{"formula": "Tm2CuB4O10", "sg": "P21/c, #14", "xc": "r2SCAN meta-GGA", "isochoric heat capacity CV at T = 50 K [J/(mol K)]": 27, "isochoric heat capacity CV at T = 100 K [J/(mol K)]": 80, "isochoric heat capacity CV at T = 200 K [J/(mol K)]": 175, "isochoric heat capacity CV at T = 298 K [J/(mol K)]": 248, "isochoric heat capacity CV at T = 600 K [J/(mol K)]": 357, "isochoric heat capacity CV at T = 1000 K [J/(mol K)]": 396}